[BLYP] MnNi2Ga (space group P4/mmm), constrained to the MnIr2Ga lattice: net spin moment = 1.14 μB per atom; vs experiment: unstrained MnNi2Ga (Fm-3m): saturation moment per atom = 1.05 μB
[DFT (r2SCAN)] SrLa2Co (space group R-3m): net spin moment = 0.07 μB per atom
[DFT (r2SCAN)] Gd2YNi3Al3 (space group Amm2): net spin moment = 0.00 μB per atom
[r²SCAN+rVV10] CsCuUTe4 (space group P21/m): net spin moment = 0.00 μB per atom
[DFT (r2SCAN)] Hf2MnRh (space group P4/mmm), (110) facet, d_slab = 8.9 Å: net spin moment = 0.37 μB per atom
[r²SCAN+rVV10] Pd3InAs3 (space group Pca2_1): net spin moment = 0.00 μB per atom
[r²SCAN+rVV10] FeTeSe (space group Pmn2_1): net spin moment = 0.00 μB per atom
[r²SCAN+rVV10] VS2 (vanadium disulfide) (space group P6_3/mmc) (remark: the magnetic order is undecided): net spin moment = 0.31 μB per atom